Formula	Space group	Theory	Result
CuInAl₄O₈	F4̄3m	MACE-MPA-0 (machine-learned potential)	unit cell volume (56 atoms) 573.7 Å³
Co₂B	I4/mcm	vdW-DF2	unit cell volume 110.6 Å³; number of atoms in the cell 12
Pb₂C	I4̄m2	MACE-MPA-0 (machine-learned potential)	unit cell volume 303.2 Å³; number of atoms in the cell 12
Cu₂InAlSe₄	P3̄m1	DFT-r2SCAN	unit cell volume (8 atoms) 193.0 Å³
LuRhIn	Pnma	DFT-r2SCAN	unit cell volume (Z = 4) 243.1 Å³
YScN₂	P4/mmm	SevenNet-l3i5 (machine-learned potential)	unit cell volume 53.30 Å³; number of formula units Z 1
IrPbBi₃Br₂	C2/m	DFT-PBE	unit cell volume 1020 Å³; number of formula units Z 4
Tl₃AsO₄	P6₃	DFT-PBEsol	unit cell volume 333.2 Å³; number of atoms in the cell 16; volume per atom 20.82 Å³
Sc₄AuCu₂Cd	R3̄m	DFT-HSE06	unit cell volume (hexagonal axes) 460.5 Å³; number of atoms in the cell 24
trigonal K₂SiH₆	-	DFT-HSE06	unit cell volume (Z = 1) 113.5 Å³
MnSeO₄	Pnma	r²SCAN+U	unit cell volume 325.4 Å³; number of atoms in the cell 24
chalcopyrite ZnSiAs2	I-42d	r²SCANh	unit cell volume (Z = 4) 342.2 Å³
AgInSnS₄	I4̄	DFT-PBEsol	unit cell volume 340.8 Å³; number of formula units Z 2
Sn₄TeSe₃	Pm3̄m	DFT-PBEsol	unit cell volume 219.5 Å³; number of formula units Z 1
Y₃Pd₂Au	P2₁/m	DFT-r2SCAN	unit cell volume (12 atoms) 274.0 Å³; volume per atom 22.83 Å³
Al2BAs3	Imm2	DFT-PBEsol	unit cell volume 233.6 Å³; number of formula units Z 2
RbNdS₂	R3̄m	DFT-PBE	unit cell volume (hexagonal axes, 12 atoms) 358.3 Å³; volume per atom 29.86 Å³
AlNbO₃	Pmn2₁	DFT-r2SCAN	unit cell volume (Z = 4) 210.8 Å³
W₃AlC₂	P6₃/mmc	DFT-PBEsol	unit cell volume (Z = 2) 147.8 Å³
Na2H2Te	C2/c	DFT-PBEsol	unit cell volume 391.0 Å³; number of formula units Z 4
CoAuTe₄	P2/m	DFT-r2SCAN	unit cell volume 157.7 Å³; number of atoms in the cell 6
Al2SbAs	P-4m2	PET-OMat-S (machine-learned potential)	unit cell volume 107.1 Å³; number of formula units Z 1
CsBrCl	C2/m	DFT-HSE06	unit cell volume 530.5 Å³; number of formula units Z 4
Hf5TiSn2	I4/mmm	DFT-r2SCAN	unit cell volume 335.5 Å³; number of atoms in the cell 16